Calculated properties

With r²SCAN, we obtain for cubic ScIrPdIn (F4̄3m) a density of states at the Fermi level of 0.47 per eV per atom.